{"compound": "CdBr₂(0001) [4H polytype]/hexagonal CdS(10-10) heterojunction", "method": "r2SCAN+rVV10 with HSE06 band edges", "VBO (CdBr₂ − CdS) [eV]": -1.67, "CBO (CdBr₂ − CdS) [eV]": 0.02}
{"compound": "CaGeF₆", "space_group": "P312, No. 149", "method": "r²SCAN", "principal component of the electric field gradient at the calcium site [×10²¹ V/m²]": -1.25, "η of the EFG at Ca": 0.00, "size of the Ca NMR quadrupolar coupling CQ [MHz]": 1.24, "highest nuclear quadrupole resonance frequency of calcium [MHz]": 0.265, "principal component of the electric field gradient at the germanium site [×10²¹ V/m²]": -0.68, "η of the EFG at Ge": 0.00}
{"compound": "Co₂₁Ge₂B₆", "space_group": "Fm-3m, No. 225", "method": "r2SCAN with spin–orbit coupling", "spin magnetization μ₀M [T]": 1.05, "lab value": "saturation moment per atom 0.406 μB (tau (Cr23C6 type), per Co atom, extrapolated to 0 K and infinite field)"}
{"compound": "AlInS₃", "space_group": "Cmc2₁, No. 36", "method": "r²SCAN", "Miller δ [pm/V]": 0.052}